Computed values

With DFT (PBE), we obtain for AlTaO4 (I41md) a lattice constant a of 6.536 Å, a lattice constant c of 5.961 Å, a density of 7.092 g/cm³, a mean distance to the nearest neighbour of 1.921 Å and a shortest distance between two atoms of 1.905 Å. Measurements on AlTaO4 (alumotantite, Pbcn) find a density of 7.47 g/cm³.
With DFT (PBEsol), we obtain for In3AlP4 (#156) a lattice constant a of 4.075 Å, a lattice constant c of 13.40 Å, a density of 4.269 g/cm³, a mean distance to the nearest neighbour of 2.473 Å and a shortest distance between two atoms of 2.370 Å.
Calculations on hexagonal close-packed Zn with DFT (PBEsol) yield a lattice constant a of 2.612 Å, a lattice constant c of 4.798 Å, a density of 7.658 g/cm³ and a mean distance to the nearest neighbour of 2.612 Å. In experiments on Zn (P63/mmc), a = 2.665, c = 4.946 Å (hexagonal) and the density is 7.133 g/cm³ (hexagonal, 293 K).
Calculations on InCuO (#15) (at 5 GPa) with r2SCAN meta-GGA yield a lattice constant a of 6.756 Å, a lattice constant b of 5.934 Å, a lattice constant c of 10.44 Å, a density of 6.531 g/cm³, a mean distance to the nearest neighbour of 1.982 Å and a shortest distance from O to its first shell of neighbours of 1.807 Å.
Calculations on GaAl4P5 (#8) with DFT (PBEsol) yield a lattice constant a of 6.694 Å, a lattice constant b of 3.865 Å and a lattice constant c of 15.92 Å.
Calculations on ScGaN2 (#156) with DFT (PBEsol) yield a lattice constant a of 3.359 Å, a lattice constant c of 5.221 Å, a density of 4.646 g/cm³, a mean distance to the nearest neighbour of 1.984 Å, a shortest distance from Ga to its first shell of neighbours of 1.945 Å and a longest distance from Ga to its first shell of neighbours of 2.013 Å.
With DFT (PBEsol), we obtain for NiCu2Al (#10) a lattice constant a of 4.157 Å, a lattice constant b of 2.706 Å, a lattice constant c of 4.288 Å, a density of 7.564 g/cm³, a mean distance to the nearest neighbour of 2.480 Å and a β of the conventional cell of 104.5 °.
Calculations on a substitutional Au dopant in face-centered cubic Ag (12.5% Au) with DFT (PBE) yield a lattice constant a of 4.146 Å, a mean distance from the doped site to its 12 nearest neighbours of 2.932 Å and a change in volume per atom of -0.138 %.